Calculated properties

We ran r2SCAN+rVV10 on Tl₃La₃HfS₈ (thallium lanthanum hafnium sulfide) in R-3m and found that its in-plane electron effective mass m*ab is 0.51 m_0 and its electron effective mass along the c axis is 3.5 m_0.
When Br₂ICl in C2/m (under biaxial strain of +3% in the (001) plane) is calculated with r2SCAN+D3(BJ) (remark: doubtful: it relaxed to a cell whose proportions differ from the given one's by over 8%), the strain-induced change in total energy is 2.683 meV/atom and the average of the two in-plane principal stresses (tension taken as positive) is 0.418 GPa.
We ran r2SCAN+U on Sr₂CoO₃Cl in P2₁/m (remark: has imaginary modes) and found that its softest phonon mode frequency (negative if unstable) is -233 1/cm, its upper limit of the phonon spectrum is 662 1/cm and its highest LO phonon frequency at Γ is 645 1/cm.
We ran HSE06 on RbPuO₄ (rubidium plutonium oxide) in P2₁/c and found that its theoretical lowest direct bandgap is 3.22 eV.
When Na₂TeI₆ in R-3 is calculated with r2SCAN+rVV10 shifted to the HSE06 gap, the refractive index in the long-wavelength limit is 2.55, the ion-clamped dielectric constant is 6.52, the real part of the complex refractive index at 589 nm is 3.04, the Δn (long-wavelength limit) is 0.056, the refractive-index anisotropy at 589 nm is 0.083 and the lowest photon energy with direct absorption coefficient α_dir ≥ 1 μm⁻¹ is 2.68 eV.
We ran r2SCAN+rVV10 on P6₃mc cadmium sulfide (10-10) covered by Fm-3m thorium monophosphide (100) and found that its shortest distance across the interface is 2.81 Å and its interfacial dipole shift is -1.77 eV.
When Cr₂Nb₃WO₁₂ (chromium niobium tungsten oxide) in I4₁md is calculated with r2SCAN+U, the transport spin polarization for the optimal current direction is 0.00 %, the maximum altermagnetic spin splitting is 0.00 eV, the avg. altermagnetic splitting ΔE_avg is 0.000 eV and the energy of the lowest non-altermagnetic order relative to the lowest altermagnetic order is -3.9 meV per magnetic atom.
When Zn₄Fe₄Rh₃VO₁₆ in C2/m is calculated with r2SCAN+U, the maximum local magnetic moment is 4.00 μ_B, the net magnetization is 0.08 T and the E(lowest non-FM order) − E(FM) is -29 meV per magnetic atom.
We ran HISS on the V-Mo-Cr compound V₂MoCr in Fm-3m (under uniaxial strain of +1.5% in the [110] direction) and found that its wavenumber of the lowest-lying optical phonon at the Brillouin zone centre (negative if imaginary) is 234.1 1/cm.
When a Zn self-interstitial (Znᵢ) in defect spinel Zn₂Ti₃O₈ (at the chemical potential limit most favorable to the defect) is calculated with r2SCAN with HSE06 band edges (remark: further charges may be stable), the defect formation energy E^f for a mid-gap Fermi level is -2.35 eV.
When the Sr-Ag-Ga compound Sr₂Ag₃Ga₂ in Cmcm is calculated with r2SCAN, the interband part of Im ε(ω) at a photon energy of 0.5 eV is 78, the interband part of Im ε(ω) at a photon energy of 0.75 eV is 55, the interband part of Im ε(ω) at a photon energy of 1 eV is 36, the interband part of Im ε(ω) at a photon energy of 1.25 eV is 22, the interband part of Im ε(ω) at a photon energy of 1.5 eV is 17 and the interband part of Im ε(ω) at a photon energy of 2 eV is 14.
We ran HSE06 on Sc2CO in Pmmn and found that its theoretical lowest direct bandgap is 0.33 eV, its theoretical E_gap with SO coupling is 0.30 eV and its theoretical smallest direct gap including spin–orbit coupling (SOC) is 0.33 eV.
When orthorhombic Y(CO₃)(OH) is calculated with r2SCAN, the theoretical energy gap is 5.96 eV.
We ran r2SCAN on Ba₃Sr₄IClF₁₂ in P-6 and found that its volume is 18.5 Å^3/atom.
When Ag₄AuSe₂ (silver gold selenide) in Cc is calculated with r2SCAN, the density of states at the Fermi energy including spin-orbit interaction is 0.34 per eV per atom.
When lithium manganese silicate in Pnma is calculated with r2SCAN+U shifted to the HSE06 gap, the na(589 nm) is 1.68, the RI at 589 nm (along b) is 1.69 and the index of refraction along c at a wavelength of 589 nm is 1.70.
We ran r2SCAN+rVV10 on Na2TlLaBr6 in R3 and found that its electron DOS effective mass is 42 m_0, its electron effective density of states (Nc) at 300 K is 6.9e+21 cm^-3, its spacing of the two lowest CBs is 0.02 eV, its valence-band hole effective mass is 4.1 m_0, its hole DOS effective mass is 6.4 m_0 and its effective DOS Nv (T = 300 K) is 4e+20 cm^-3.
We ran r2SCAN on the Na-Sn compound Na₁₅Sn₄ in I-43d and found that its Drude plasma energy ħΩ_p is 1.01 eV, its rms band velocity at the Fermi level is 1.35 ×10⁵ m/s and its figure of merit ρ0λ is 73.0 ×10⁻¹⁶ Ω m².
When the Cr-Pt-Ga compound CrPt₉Ga₂ in P4/mmm is calculated with r2SCAN with spin–orbit coupling, the magnetocrystalline anisotropy energy per unit volume is 0.55 MJ/m³, the magneto-crystalline anisotropy energy E_MCA is 0.62 meV per magnetic atom and the spin magnetization is 0.18 T.
When Hf₃ZrGe₄Sb₄ in I4mm is calculated with r2SCAN, the ΔEf is -0.55 eV atom⁻¹.
When Li₂Sr₃CaY₂Mg₁₀N₁₂ in P3m1 is calculated with DD-RSH-CAM with spin-orbit coupling, the theoretical energy gap is 2.23 eV.
When MgIn₂IrO₆ (magnesium indium iridium oxide) in R3 is calculated with HSE06, the theoretical energy gap is 1.53 eV.
We ran r2SCAN+rVV10 on SrCa₂Se₃ (strontium calcium selenide) in P-3m1 and found that its isochoric specific heat capacity (298 K) is 0.354 J g⁻¹ K⁻¹.
We ran r2SCAN+rVV10 on K₆EuI₈ (potassium europium iodide) in Fm-3m and found that its energy above the convex hull is 8 meV/atom, its cohesion energy is 3.02 eV atom⁻¹, its ρ_calc is 3.43 g cm⁻³ and its formation energy with SOC is -1.703 eV atom⁻¹.